DFT results

With r2SCAN, we obtain for MgCuZn₃ (Cmcm) a free-carrier plasma energy without interband screening of 6.33 eV, a lowest of the three principal unscreened plasma energies of 5.12 eV, a first (lowest) plasmon energy of 11.90 eV, a negative of the ratio of the real to the imaginary part of the permittivity at 633 nm of 1.1, a solar absorptance at zero transmittance of 20 % and a VLT (10 nm film) of 17 %. With r2SCAN, we obtain for Sr₃Ca₃Au₄ (Amm2) a bandgap calculated with spin–orbit coupling (SOC) of 0.00 eV. Calculations on NdAu3Al7 (R-3c) with r2SCAN yield an ε2 at 0.5 eV excluding the intraband (Drude) term of 22, an ε2 at 0.75 eV excluding the intraband (Drude) term of 19, an ε2 at 1 eV excluding the intraband (Drude) term of 28, an ε2 at 1.25 eV excluding the intraband (Drude) term of 31, an ε2 at 1.5 eV excluding the intraband (Drude) term of 29 and an ε2 at 2 eV excluding the intraband (Drude) term of 31. Calculations on Al2ZnGeO6 (R3) with HSE06 (remark: without LO-TO splitting) yield a top zone-centre optical mode of 739 cm^-1. Calculations on PbBiO2F (P3m1) with r2SCAN+rVV10 yield a computed Eg of 2.51 eV. Calculations on TaNb₅Sn₂ (P4̄m2) with r2SCAN (remark: metallic, and in good metals electrons carry most of the heat) yield a Wiedemann–Franz electronic thermal conductivity at 300 K of 4.9 W m-1 K-1, a K/μ of 3.98, a speed of longitudinal sound waves of 4.88 km/s, a transverse speed of sound of 2.12 km/s, an average speed of sound of 2.39 km/s, a ΘD of 268 K and a minimum lattice thermal conductivity of 0.72 W m-1 K-1. Calculations on Sr₅Ga₆O₁₄ (P2₁/c) with r2SCAN yield a compression modulus of 97 GPa. Calculations on hole carriers in 4H-tin diselenide (P6₃mc) with r2SCAN + SOC (remark: The undoped crystal's own electrons and holes change the coefficient by 10 μV/K or more up to 10¹⁸ per cm³ at 600 K and up to 10¹⁹ at 900 K, and the second set's often at heavier doping and lower temperature too. Those values, of which some even have their sign reversed, hang on the gap, and on giving electrons and holes the same relaxation time. r2SCAN usually makes a gap too narrow. HSE06 gives these bands a gap of 1.03 eV) yield a Seebeck coefficient S at T = 300 K and doping concentration 1e+18 cm⁻³ of 625 μV/K, a Seebeck coefficient S at T = 300 K and doping concentration 1e+19 cm⁻³ of 427 μV/K, a Seebeck coefficient S at T = 300 K and doping concentration 1e+20 cm⁻³ of 236 μV/K and a Seebeck coefficient S at T = 300 K and doping concentration 1e+21 cm⁻³ of 83 μV/K. Calculations on Sc₂CrAg (P4/mmm) with RPA@PBEsol (remark: doubtful: it includes the strain energy of another functional's geometry) yield an E_form of 0.01 eV atom⁻¹. With r2SCAN, we obtain for KTlO₂ (R3̄m) a r2SCAN electronic dielectric constant of 4.53. With r2SCAN, we obtain for LiCuAl₂S₄ (I4̄) an E_form of -1.22 eV atom⁻¹. Calculations on Na₂In₂SiS₆ (Cc) with r2SCAN yield a highest linear electro-optical (Pockels) coefficient of 1.96 pm/V, a maximum n³r of 16.8 pm/V and a max. EO figure of merit n³r/εr (εr parallel to the field) of 2.13 pm/V.